DFT results

Crystal	Space group	Method	Phonon ω_max (r2SCAN+vdW) [1/cm]	Vibrational contribution to the entropy at 298 K (r²SCAN with dispersion) [J/(mol K)]	Wavenumber of the largest-magnitude imaginary phonon at the r2SCAN level including dispersion interactions (negative by convention, 0 if none) [1/cm]	one-dimensional root-mean-square displacement of indium at 0 K from r2SCAN [angstrom]	Average force constant of the In atoms from the r2SCAN meta-GGA [N/m]	Single-axis r.m.s. atomic displacement √⟨u²⟩ of In at T = 298 K (r2SCAN with van der Waals correction) [angstrom]
cubic ordered In0.875Al0.125As	F-43m, no. 216	r2SCAN+rVV10, harmonic	331	73.8	0	0.0418	135	0.1117
orthorhombic In5As3S3	Pmm2, no. 25	r2SCAN+rVV10, harmonic	378	405	0	0.0433	144	0.1248